First-principles data

When monoclinic SrP3 in C2/m, no. 12 is calculated with r²SCAN, the hole effective mass along the b axis is 0.25 mₑ, the hole effective mass at 11 degrees from the direction perpendicular to the ab plane is 1.4 mₑ and the mh* (11° from a) is 11 mₑ.

When Mg2Ir5SnSi2 in P4/mbm is calculated with r²SCAN, the formation energy from the elements is -0.55 eV/atom.

We ran LDA on a 2D slab of monoclinic Hf2ZrTiSe8 in P2, no. 3 (2-layer-thick film) and found that its computed band gap is 0.15 eV.

We ran r2SCAN+rVV10 on the XeF2(110) (I4/mmm)/Bi2Te3(0001) (R-3m) interface and found that its ideal work of separation (W_sep) is 0.18 J/m2, its minimum distance across the interface d_min is 3.48 Å and its interface dipole potential is -0.16 eV.

We ran rVV10 on VZr2Se3S3 in P1 and found that its cell volume per atom is 22.9 A^3/atom.

We ran GGA-PBEsol on MgHg2MnTe4 in P-4m2 and found that its cell volume per atom is 33.0 A^3/atom.

We ran r²SCAN on tetragonal CuAgZn2 in I-4m2, no. 119 and found that its formation energy from the elements is -0.03 eV/atom.

When Tl2Nb6VCl18 in R-3 is calculated with r2SCAN+U, the Tl 6s orbital occupancy per atom is 2.0, the thallium 6s band centre (filled states only, valence band top at zero) is -5.26 eV, the Tl 6p orbital occupancy per atom is 0.6, the Nb 4d orbital occupancy per atom is 3.7, the niobium 4d band centre (filled states only, valence band top at zero) is -3.20 eV and the V 3d orbital occupancy per atom is 3.5.

We ran r²SCAN on monoclinic Na4EuGe2S6 in C2, no. 5 and found that its average Bader volume of Na is 9.6 Å^3, its average Bader volume of Eu is 20.9 Å^3, its average Bader volume of Ge is 14.5 Å^3 and its average Bader volume of S is 34.6 Å^3.

We ran PET-OMAD-S (machine-learned potential) on In4AlPAs4 in Imm2 and found that its cell volume per atom is 26.5 A^3/atom.

We ran MACE-MPA-0 (machine-learned potential) on orthorhombic Li3NbSe2Te2 in Cmm2, no. 35 and found that its lowest ω_opt(Γ) (< 0 if imaginary) is 42.12 1/cm.

When tetragonal Mn2VF8 in I-42m, no. 121 is calculated with r2SCAN + spin-orbit coupling, the orbital moment per Mn atom (M ∥ c) is -0.004 μ_B, the orbital moment per V atom (M ∥ c) is -0.022 μ_B, the orbital moment per Mn atom (M ∥ a) is -0.003 μ_B and the orbital moment per V atom (M ∥ a) is -0.022 μ_B.